{"formula": "Li₃AsS₃Te", "sg": "#160", "xc": "DFT (r2SCAN)", "volume of the unit cell (hexagonal axes) [Å³]": 698.3, "number of atoms in the cell": 24}
{"formula": "Sr₃VO₈As", "sg": "#146", "xc": "DFT (r2SCAN)", "volume of the unit cell (hexagonal axes, 39 atoms) [Å³]": 546.4}
{"formula": "WMgSrBaO₆", "sg": "#216", "xc": "DFT (r2SCAN)", "volume of the unit cell [Å³]": 515.2, "number of formula units Z": 4}
{"formula": "ZnMn", "sg": "#123", "xc": "MACE-MPA-0 (machine-learned potential)", "volume of the unit cell (2 atoms) [Å³]": 27.14, "volume per atom [Å³]": 13.57}
{"formula": "Fe₁₅Mn₂Ce₂", "sg": "#166", "xc": "DFT-PBE", "volume of the unit cell (hexagonal axes) [Å³]": 754.7, "number of atoms in the cell": 57}
{"formula": "anatase hafnium dioxide", "sg": "#141", "xc": "DFT (r2SCAN)", "volume of the unit cell [Å³]": 165.8, "number of formula units Z": 4}
{"formula": "Mg₁₅SrTe₈S₈", "sg": "#5", "xc": "HSEsol", "volume of the unit cell [Å³]": 1770, "number of atoms in the cell": 64}
{"formula": "W₃Si₄", "sg": "#139", "xc": "DFT (r2SCAN)", "volume of the unit cell (14 atoms) [Å³]": 192.4}